DFT results

We ran RPBE on a MnPd₃Cd₂(001) slab (P2/m) and found that its RPBE ΔE_ads(*H) is 0.04 eV.
We ran RPBE on an Os₂Ga₅Si(201) slab (C2/m) (slab: large) and found that its RPBE ΔE_ads(*H) is -0.69 eV, its RPBE ΔE_ads(*S) is -1.13 eV and its hydrogen adsorption energy minus sulfur adsorption energy calculated with the RPBE functional is 0.44 eV.